First-principles data

crystal, space group, system, functional, remark, highest zone-center phonon [cm-1]
orthorhombic Na2TeO4, Pbcn, -, r²SCAN, without LO-TO splitting, 789
cubic Sr6SnSiNF, F-43m, -, HSE, without LO-TO splitting, 395
Pt2NiAl3, R3m, +1% biaxial strain in the (11-20) plane, SevenNet-l3i5 (machine-learned potential), without LO-TO splitting, 298
CaOsF6, R-3m, -, GGA-PBEsol, without LO-TO splitting, 645